Simulation summary

Pb$_{2}$TeO$_{6}$ (P312) by r2SCAN+rVV10 → volume of the unit cell (9 atoms) 136.3 Å³
MgAl2SiO6 (Cmcm) by r2SCAN meta-GGA → volume of the unit cell (Z = 8) 747.2 Å³
CuHg(SeO$_{3}$)$_{2}$ (P2$_{1}$/c) by PBE+D3 → volume of the unit cell (40 atoms) 596.8 Å³
W$_{3}$MoO$_{12}$ (P4/mmm) by MACE-MPA-0 (machine-learned potential) → volume of the unit cell (16 atoms) 229.9 Å³, volume per atom 14.37 Å³
CaAgBi (Pnma) by DFT (PBEsol) → volume of the unit cell 307.4 Å³, number of formula units Z 4
BaAg$_{2}$Ga$_{2}$ (I4/mmm) by WC → volume of the unit cell 228.8 Å³, number of atoms in the cell 10, volume per atom 22.88 Å³
Sc$_{5}$ZnSb$_{3}$ (P6$_{3}$/mcm) by r2SCAN+rVV10 → volume of the unit cell (Z = 2) 381.8 Å³, volume per atom 21.21 Å³
Mg$_{12}$Zn$_{2}$InGa$_{3}$ (P-6) by SevenNet-0 (machine-learned potential) → volume of the unit cell (18 atoms) 371.7 Å³
tin sesquioxide (Sn$_{2}$O$_{3}$) (P2$_{1}$/c) by r2SCAN meta-GGA → volume of the unit cell 280.3 Å³, number of formula units Z 4
TaNbSn$_{4}$ (I422) by r2SCAN meta-GGA → volume of the unit cell 268.5 Å³, number of atoms in the cell 12
pyrochlore-type PbTcO$_{3}$ by r2SCAN meta-GGA → volume of the unit cell (Z = 16) 1115 Å³
Ca$_{2}$AgBiO$_{4}$ (Pmc2$_{1}$) by MACE-MPA-0 (machine-learned potential) → volume of the unit cell 252.3 Å³, number of atoms in the cell 16, volume per atom 15.77 Å³
tetragonal Ru2Si3 (P-4c2) by PET-OMat-S+D3(BJ) (machine-learned potential) → volume of the unit cell 271.4 Å³, number of atoms in the cell 20, volume per atom 13.57 Å³
ThTi6N2 (C2/m) by r2SCAN meta-GGA → volume of the unit cell 289.6 Å³, number of atoms in the cell 18
CsPt3Tl (Cmcm) by r2SCAN meta-GGA → volume of the unit cell (Z = 4) 572.8 Å³
iron (Fe) (Fm-3m) by SCAN (remark: doubtful) → volume of the unit cell (4 atoms) 48.37 Å³